Computed values

Compound & Space group & Theory & Result \\
\hline
MgPtSi & Pnma, orthorhombic & DFT (r2SCAN) & s$_{11}$(0 K) 6.04 1/TPa; s$_{22}$(0 K) 7.00 1/TPa; s$_{33}$(0 K) 6.86 1/TPa; s$_{12}$(0 K) -0.27 1/TPa; s$_{13}$(0 K) -1.93 1/TPa; s$_{23}$(0 K) -3.75 1/TPa \\
Ba$_3$NiNb$_2$O$_9$ & P$\bar{3}$m1, trigonal & r²SCAN+U & sum of the 0 K compliance matrix elements S$_{11}$ and S$_{12}$ 3.27 1/TPa; s$_{13}$(0 K) -0.96 1/TPa; s$_{33}$(0 K) 4.17 1/TPa \\
RuIr$_3$O$_8$ & Immm, orthorhombic & DFT (r2SCAN) & s$_{11}$(0 K) 2.00 1/TPa; s$_{22}$(0 K) 2.16 1/TPa; s$_{33}$(0 K) 2.26 1/TPa; s$_{12}$(0 K) -0.66 1/TPa; s$_{13}$(0 K) -0.68 1/TPa; s$_{23}$(0 K) -0.06 1/TPa \\